Na3PaNp2N6 (space group C2/m) | r2SCAN | other spins edge below the valence band top: 0.39 eV | other spins edge above the conduction band bottom: 0.49 eV